Computed values

- RbH₂Cl₃ in C2/c: r2SCAN meta-GGA molar heat capacity at constant volume at 50 K 63.6 J/(mol K), molar heat capacity at constant volume at 100 K 85.2 J/(mol K), molar heat capacity at constant volume at 200 K 101.4 J/(mol K), molar heat capacity at constant volume at 298 K 112.2 J/(mol K), molar heat capacity at constant volume at 600 K 130.2 J/(mol K), molar heat capacity at constant volume at 1000 K 139.8 J/(mol K)
- Al₃Hf₄ in P6/mmm: r2SCAN meta-GGA hull distance 0.0 meV atom⁻¹, atomization energy per atom 5.62 eV/atom, density of states at the Fermi level 0.33 per eV per atom, γ_bare 5.46 mJ/(mol K²), ρ 9.89 g/cm³, heat of formation with spin-orbit effects included -0.446 eV/atom; vs experiment: density 9.844 g/cm³ (X-ray)
- Cu₃SiS₄ in I-42m: a learned potential, quasi-harmonic to first order, at constant pressure, without any electrons' part, on a structure that the potential relaxed and DFT didn't heat capacity at constant pressure at 300 K by a learned potential 176.8 J/(mol K)
- Ru₂Nb₂La in I4/mmm: r2SCAN meta-GGA hull distance 59 meV atom⁻¹, atomization energy per atom 6.12 eV/atom, density of states at the Fermi level 0.77 per eV per atom, γ_bare 9.10 mJ/(mol K²), ρ 8.39 g/cm³
- Fe₀.₆Co₀.₂₈Zr₀.₁₂ metallic glass: r2SCAN meta-GGA (remark: a learned potential made the glass) vibrational entropy (300 K) 3.67 k_B per atom, phonon zero-point energy 35.2 meV atom⁻¹
- TaSb₃S₈ in R-3m: r2SCAN+rVV10 hull distance 50 meV atom⁻¹, atomization energy per atom 3.92 eV/atom, density of states at the Fermi level 0.37 per eV per atom, γ_bare 10.4 mJ/(mol K²), ρ 4.70 g/cm³, heat of formation with spin-orbit effects included -0.462 eV/atom
- Al₂AuLa in Cmcm: r2SCAN meta-GGA hull distance 87 meV atom⁻¹, atomization energy per atom 4.30 eV/atom, density of states at the Fermi level 0.22 per eV per atom, γ_bare 2.08 mJ/(mol K²), ρ 7.63 g/cm³, heat of formation with spin-orbit effects included -0.695 eV/atom
- Re₂CoBa₄O₁₂ in R-3m: r2SCAN+U molar heat capacity at constant volume at 50 K 89 J/(mol K), molar heat capacity at constant volume at 100 K 194 J/(mol K), molar heat capacity at constant volume at 200 K 315 J/(mol K), molar heat capacity at constant volume at 298 K 378 J/(mol K), molar heat capacity at constant volume at 600 K 445 J/(mol K), molar heat capacity at constant volume at 1000 K 462 J/(mol K)